[r²SCAN+rVV10] C21H14ClFO2 (P-1): calculated least direct gap = 2.45 eV
[HSE06] ZnHfO3 (R-3c): calculated least direct gap = 5.24 eV, density = 8.17 g/cm³, energy above competing phases = 80 meV/atom
[HSE06] OsCd2H6 (Fm-3m): calculated least direct gap = 4.08 eV, calculated band gap with spin-orbit coupling = 3.43 eV, calculated least direct gap with spin-orbit coupling = 3.95 eV
[HSE06] Cu3Mg2SbO6 (R-3c): calculated least direct gap = 2.53 eV
[r²SCAN+U] Li3NiScVMo2O8 (C222): calculated least direct gap = 2.04 eV
[HSE06] YSc3O6 (P2_1/m): calculated least direct gap = 4.27 eV
[HSE06] Cs2In3Cl5 (C2/m): calculated least direct gap = 2.31 eV, calculated band gap with spin-orbit coupling = 1.98 eV
[r2SCAN] half-Heusler TbNiSb (remark: 4f levels left out): calculated least direct gap = 1.33 eV, calculated band gap with spin-orbit coupling = 0.42 eV, calculated least direct gap with spin-orbit coupling = 1.25 eV
[HSE06] LaZnInSe3 (Cmcm): calculated least direct gap = 2.12 eV, calculated band gap with spin-orbit coupling = 2.06 eV
[r²SCAN+rVV10] Mg2In2Te5 (R-3m), spin-paired calculation: calculated least direct gap = 0.87 eV
[G0W0@PBE] rock-salt SrO (Fm-3m), on the r2SCAN structure: calculated least direct gap = 5.51 eV [measured: smallest direct gap 5.79 eV (NaCl structure, 2 K, at X)]
[HSE06] BaHgF6 (R-3m): calculated least direct gap = 2.49 eV, calculated band gap with spin-orbit coupling = 2.38 eV